Simulation summary

Compound  Symmetry  Functional  Remark  Result
Ba2Cr5S10  P-1, #2  DFT-r2SCAN  -  log moment slope with log volume 0.35
TaCrNi6  Pmm2, #25  DFT-r2SCAN  -  log moment slope with log volume 1.55; hydrostatic bulk modulus 217 GPa
Bi2RuO6  P4_2/mnm, #136  DFT-r2SCAN  -  log moment slope with log volume 1.05; hydrostatic bulk modulus 143 GPa
NiCu  I4_1/amd, #141  DFT-r2SCAN  -  log moment slope with log volume 2.25; hydrostatic bulk modulus 189 GPa
Zr4Cu2O  Fd-3m  DFT-r2SCAN  -  log moment slope with log volume 2.15; hydrostatic bulk modulus 144 GPa
Ni2ZrSi  P6_3/mmc, #194  DFT-r2SCAN  -  log moment slope with log volume 3.79; hydrostatic bulk modulus 186 GPa
CeIr3B2  P6/mmm, #191  DFT-r2SCAN  -  log moment slope with log volume 0.94; hydrostatic bulk modulus 258 GPa
TaFe2Pt  I-4m2, #119  DFT-r2SCAN  -  log moment slope with log volume 1.07; hydrostatic bulk modulus 211 GPa
ZrMnGe  Pnma, #62  DFT-r2SCAN  -  log moment slope with log volume 0.84; hydrostatic bulk modulus 120 GPa
Pt2MnAl  P4/mmm  DFT-r2SCAN  -  log moment slope with log volume 0.46; hydrostatic bulk modulus 186 GPa
Ti3Mn2Rh  P4/mmm, #123  DFT-r2SCAN  -  log moment slope with log volume 8.45; hydrostatic bulk modulus 163 GPa
VCo2Ni8  C2/m  DFT-r2SCAN  -  log moment slope with log volume 1.31; hydrostatic bulk modulus 220 GPa
MnNiAs  P-62m, #189  DFT-r2SCAN  -  log moment slope with log volume 0.80; hydrostatic bulk modulus 117 GPa
HfMn6Al6  Imm2, #44  DFT-r2SCAN  -  log moment slope with log volume 1.19; hydrostatic bulk modulus 101 GPa
MnAu2Zn  Fm-3m, #225  DFT-r2SCAN  -  log moment slope with log volume 0.34; hydrostatic bulk modulus 125 GPa
Ti8Nb2Ir  C2/m  DFT-r2SCAN  -  log moment slope with log volume 5.62
Ti3PdO  Pm-3m  DFT-r2SCAN  -  log moment slope with log volume 3.99; hydrostatic bulk modulus 182 GPa
MnTiTe4  P-3m1, #164  r2SCAN+rVV10  -  log moment slope with log volume 0.88; hydrostatic bulk modulus 27.1 GPa
ThFe5  P6/mmm  DFT-r2SCAN  -  log moment slope with log volume 0.73; hydrostatic bulk modulus 127 GPa
Y3Mn2Co7  R-3m, #166  DFT-r2SCAN  -  log moment slope with log volume 0.76; hydrostatic bulk modulus 118 GPa
Sc6AlSn  P4/mmm, #123  DFT-r2SCAN  -  log moment slope with log volume 0.45; hydrostatic bulk modulus 67.3 GPa
KNi2S2  I4/mmm, #139  DFT-r2SCAN  -  log moment slope with log volume 1.35; hydrostatic bulk modulus 47.3 GPa
Mn2PdPt  I4/mmm  DFT-r2SCAN  -  log moment slope with log volume 0.43; hydrostatic bulk modulus 160 GPa
Sr12Zn5In  Immm, #71  DFT-r2SCAN  -  log moment slope with log volume 0.03; hydrostatic bulk modulus 19.5 GPa
Mn2Pd3Pt4  C2/m  DFT-r2SCAN  -  log moment slope with log volume 0.39; hydrostatic bulk modulus 196 GPa
Ni2Rh2Zn  C2/m, #12  DFT-r2SCAN  -  log moment slope with log volume 1.97; hydrostatic bulk modulus 206 GPa
TmCo12B6  R-3m, #166  DFT-r2SCAN  4f moments left out  log moment slope with log volume 1.74; hydrostatic bulk modulus 222 GPa
La3NiWO6S3  P63/m  DFT-r2SCAN  -  log moment slope with log volume 0.47; hydrostatic bulk modulus 113 GPa
Cu2NiSnS4  P1, #1  DFT-r2SCAN  -  log moment slope with log volume 0.72; hydrostatic bulk modulus 75.8 GPa
anti-Th3P4-type Tb4Bi3  -  r2SCAN+rVV10  4f moments left out  log moment slope with log volume 1.60; hydrostatic bulk modulus 64.5 GPa
Sr6Fe(CN2)2N3  P2_12_12, #18  DFT-r2SCAN  -  log moment slope with log volume 0.10; hydrostatic bulk modulus 61.1 GPa
Ba2AlBiSb  Pmmn, #59  r2SCAN+rVV10  -  log moment slope with log volume -1.75; hydrostatic bulk modulus 29.4 GPa